1. Y2Ge [Cmcm]: r2SCAN meta-GGA ρ × λ (worst axis) 82.5 ×10⁻¹⁶ Ω m²
2. KLu(C₂O₄)₂·4H₂O [I4₁/a, no. 88]: r²SCAN+rVV10 H 1s electron count per atom (filled states) 0.4, normalized first moment of the occupied H 1s projected density of states about the VBM -6.05 eV, C 2p electron count per atom (filled states) 1.9, normalized first moment of the occupied C 2p projected density of states about the VBM -6.20 eV, O 2p electron count per atom (filled states) 4.8, normalized first moment of the occupied O 2p projected density of states about the VBM -3.00 eV
3. HfMgN₂ [R3̄m, no. 166]: r2SCAN meta-GGA upper limit of the phonon spectrum 687 cm⁻¹, maximum longitudinal phonon frequency at the Gamma point 675 cm⁻¹, average phonon wavenumber 364 cm⁻¹, Debye temperature θD from the average phonon frequency 699 K, largest frequency gap in the phonon band structure 0 cm⁻¹, zero-point vibrational energy 67.8 meV/atom
4. InAu₄GeSb₂ [Fmmm, no. 69]: r2SCAN meta-GGA absorptive part of the interband relative permittivity at 3 eV 7.0, absorptive part of the interband relative permittivity at 5 eV 3.3